Calculated properties

## triclinic C13H19N3S2 (P-1)
r²SCAN+rVV10 results
average atomic basin volume of carbon from Bader analysis: 9.9 Å^3
average atomic basin volume of hydrogen from Bader analysis: 6.5 Å^3
average atomic basin volume of nitrogen from Bader analysis: 12.7 Å^3
average atomic basin volume of sulfur from Bader analysis: 28.6 Å^3

## 1T-chromium ditelluride
HSEsol results
spin moment of chromium: 3.21 μ_B